First-principles data

r2SCAN+rVV10 shifted to the HSE06 gap gives ErAcPdSe3 [P21/m] an index of refraction at 589 nm along a principal axis tilted 42° from a of 3.12, a nb(589 nm) of 3.37 and a refractive index n for 589 nm light polarised at 26° to the c axis of 3.40. r2SCAN+U shifted to the HSE06 gap gives Rb2WCl2F4 [C2/m, no. 12] a refractive index n for 589 nm light polarised at 25° to the c axis of 1.61, a nb(589 nm) of 1.63 and an index of refraction at 589 nm along a principal axis tilted 22° from a of 1.74. r2SCAN+rVV10 shifted to the HSE06 gap predicts that Tl4Sm3ErS8 [R-3m] has a no(589 nm) of 2.75 and a refractive index at 589 nm for light polarized along c of 2.82. r2SCAN shifted to the HSE06 gap gives Y3CuSnSe7 [P63] a no(589 nm) of 3.21 and a refractive index at 589 nm for light polarized along c of 3.14. r2SCAN shifted to the HSE06 gap+SOC predicts that Ba3Bi2TeO9 [P-3c1, no. 165] has a no(589 nm) of 2.43 and a refractive index at 589 nm for light polarized along c of 2.36. r2SCAN+U shifted to the HSE06 gap gives AlCrUO6 [P-31c, no. 163] a no(589 nm) of 2.39 and a refractive index at 589 nm for light polarized along c of 2.45. r2SCAN+rVV10 shifted to the HSE06 gap gives CsMnBi [P4/nmm, no. 129] a no(589 nm) of 4.01 and a refractive index at 589 nm for light polarized along c of 3.76. r2SCAN+rVV10 shifted to the HSE06 gap gives CsCuBr3 [C2221] a refractive index at 589 nm for light polarized along a of 3.14, a nb(589 nm) of 3.48 and a refractive index at 589 nm for light polarized along c of 3.51. r2SCAN shifted to the HSE06 gap predicts that CsNp(SO4)2 [P21/c, no. 14] has a nb(589 nm) of 1.65, an index of refraction at 589 nm along a principal axis tilted 53° from a of 1.66 and a refractive index n for 589 nm light polarised at 24° to the c axis of 1.67. r2SCAN shifted to the HSE06 gap gives Cs3Cr2H9 [P63/mmc, no. 194] a no(589 nm) of 1.69 and a refractive index at 589 nm for light polarized along c of 1.80. r2SCAN shifted to the HSE06 gap gives La2CuInS5 [Cmc21, no. 36] a refractive index at 589 nm for light polarized along a of 3.13, a nb(589 nm) of 3.48 and a refractive index at 589 nm for light polarized along c of 3.08. r2SCAN+rVV10 shifted to the HSE06 gap gives CsTiPS5 [P-1, no. 2] an index of refraction at 589 nm along a principal axis tilted 29° from a of 2.38, a refractive index n for 589 nm light polarised at 40° to the c axis of 2.59 and a refractive index at 589 nm in a direction 3° from the b axis of 2.91.